| Compound | Symmetry | Functional | Result |
|---|---|---|---|
| Ba$_{2}$BiInSe$_{5}$ (barium bismuth indium selenide) | Cmc2$_{1}$ | HSE06 hybrid DFT | unit cell volume (Z = 4) 1114 Å³ |
| RbK2LaBr6 | R3 | GGA-PBEsol | cell volume (hexagonal axes) 1216 Å³; number of formula units Z 3 |
| Ca2NiMnO6 | P21/c | GGA-PBE | unit cell volume 209.6 Å³; number of formula units Z 2 |
| HgSc2Se4 | P-42m | GGA-PBEsol | cell volume 198.0 Å³; number of atoms in the cell 7 |
| Ag$_{2}$BiGeO$_{5}$ | P2$_{1}$/c | r2SCAN+rVV10 | unit-cell volume (36 atoms) 513.4 Å³ |
| Co3NiCu2Sn2 | Fmmm | MACE-MPA-0 (machine-learned potential) | unit cell volume (Z = 4) 422.0 Å³ |
| Fe$_{3}$SnSi (iron tin silicide) | R-3m | r2SCAN meta-GGA | unit cell volume (hexagonal axes) 439.2 Å³; number of atoms in the cell 30 |
| MnGeTeO$_{6}$ | P2$_{1}$/c | r2SCAN+U+rVV10 | volume of the conventional unit cell 398.2 Å³; number of formula units Z 4; volume per atom 11.06 Å³ |
| LiNi$_{4}$O$_{5}$ (lithium nickel oxide) | C2/m | r2SCAN meta-GGA | volume of the conventional unit cell (20 atoms) 174.6 Å³ |
| intermetallic MoW$_{3}$Co$_{8}$ | P-4m2 | GGA-PBEsol | unit-cell volume 139.4 Å³; number of formula units Z 1 |
| intermetallic TiNbMoZn | P4mm | rVV10 | unit cell volume (4 atoms) 65.82 Å³ |
| WO$_{3}$ (tungsten oxide) | P4/nmm | GGA-PBEsol | unit-cell volume (8 atoms) 111.5 Å³; volume per atom 13.94 Å³ |
| LuRuB$_{2}$ (lutetium ruthenium boride) | Pnma | GGA-PBE | unit cell volume (Z = 4) 192.0 Å³; volume per atom 12.00 Å³ |
| NaO$_{3}$ (sodium oxide) | Imm2 | GGA-PBEsol | unit cell volume (8 atoms) 107.8 Å³ |
| Y2PdSi | P21/m | GGA-PBEsol | cell volume 175.3 Å³; number of atoms in the cell 8 |
| PbBiFeTiO$_{6}$ | Pc | r2SCAN+U | unit cell volume 251.6 Å³; number of atoms in the cell 20 |
| BiSeI | Pnma | rev-vdW-DF2 | cell volume V (Z = 4) 410.0 Å³ |
| rock-salt NaF | Fm-3m | B3LYP | volume of the unit cell (Z = 4) 100.2 Å³ |
| fluorite-type LaH$_{2}$ | Fm-3m | BEEF-vdW | cell volume V (Z = 4) 183.6 Å³ |
| hexagonal InGaO$_{3}$ | - | MACE-MPA-0 (machine-learned potential) | volume of the conventional unit cell (10 atoms) 120.1 Å³ |
| intermetallic PtNi$_{3}$ | R-3m | EAM (force field) | cell volume (hexagonal axes, Z = 3) 141.5 Å³ |
| BN | F-43m | HSEsol | conventional cell volume 46.08 Å³; number of formula units Z 4 |
| Ga$_{24}$MoB$_{7}$N$_{32}$ | P1 | r2SCAN meta-GGA | volume of the conventional unit cell (Z = 1) 666.9 Å³; volume per atom 10.42 Å³ |
| vacancy-ordered double perovskite Cs2TeBr6 | Fm-3m | r2SCAN meta-GGA | unit cell volume 1353 Å³; number of formula units Z 4 |